Computed values

Fm3̄m Li₂S(111) on top of P3̄1m SrSb₂O₆(112̄0) by r²SCAN+rVV10 -> ideal work of separation 0.83 J m⁻², d_min (film–substrate) 1.82 Å, interfacial dipole -1.40 eV
Fm3̄m CaS(100) on top of F4̄3m InP(110) by r²SCAN+rVV10 -> ideal work of separation 0.650 J m⁻², d_min (film–substrate) 2.81 Å, interfacial dipole -1.44 eV
Pnma Ba₃GeO(010) on top of C2/c Y₂MoO₆(100) by r²SCAN+rVV10 -> ideal work of separation 1.12 J m⁻², d_min (film–substrate) 2.30 Å, interfacial dipole -2.06 eV
I4/mmm WSi₂(001) on top of Fm3̄m PaN(100) by r²SCAN+rVV10 -> ideal work of separation 2.97 J m⁻², d_min (film–substrate) 2.73 Å, work function of the film minus that of the substrate 1.92 eV